| Formula | Space group | Functional | Remark | Result |
|---|---|---|---|---|
| In3Y4Fe2 | P2/m, monoclinic | DFT (LDA) | another spin order may be lower | magnetic moment per formula unit 2.64 μB |
| double perovskite Sr2YNbO6 | - | DFT-HSE06 | - | net magnetisation per formula unit 0.00 Bohr magnetons |
| PtNi3 | P2/m, monoclinic | DFT-PBE | - | net moment per formula unit 2.11 μB |
| Fe6CoPt5 | P4/mmm, tetragonal | DFT-PBEsol | another spin order may be lower | net magnetic moment 20.02 μB/formula unit |
| ZrPtCoZn | I-4m2, tetragonal | DFT-r2SCAN | another spin order may be lower | total magnetic moment per formula unit 1.04 μB |
| TaVSi6C8 | Pm, monoclinic | LAK | another spin order may be lower | net magnetisation per formula unit 1.46 Bohr magnetons |
| LaMn2GeP | I4mm, tetragonal | DFT-r2SCAN | - | total magnetic moment 0.00 μB/formula unit |
| BaCaZr8(PO4)12 | P-1 | r2SCAN+rVV10 | - | total magnetic moment 0.00 μB/formula unit |
| LaMnZr2N4 | Cmcm, orthorhombic | DFT-r2SCAN | - | total magnetic moment 0.00 μB per formula unit |
| Ca2MgC3P2 | P-3m1 | DFT-r2SCAN | - | net magnetic moment 0.00 μB per formula unit |
| Li2C6H4O8S2·4H2O | P-1, triclinic | r2SCAN+rVV10 | - | net magnetic moment 0.00 μB per formula unit |
| RaPtSi3 | I4mm, tetragonal | DFT-r2SCAN | - | net moment per formula unit 0.00 μB |
| Eu3S4 | I-43d, cubic | PBE0 | in its own antiferromagnetic order | magnetic moment 0.00 μB/formula unit |
| L21 CrMn2Al | Fm-3m | DFT (LDA) | - | total moment μ_tot 0.94 μB per formula unit |
| Ba2ZrGeO6 | P6_3/mmc, hexagonal | DFT-r2SCAN | - | magnetic moment 0.00 μB/formula unit |
| Sc2B2O | R-3m, rhombohedral | DFT-r2SCAN | - | net moment per formula unit 0.00 μB |